Simulation summary

With DFT-PBEsol, we obtain for Ti3Ni (P63/mmc) a cell volume V of 116.9 Å³, a number of atoms in the cell of 8 and a volume per atom of 14.61 Å³.

Calculations on InAlP2 (P-4m2) with MACE-MPA-0 (machine-learned potential) yield a cell volume V (4 atoms) of 93.95 Å³.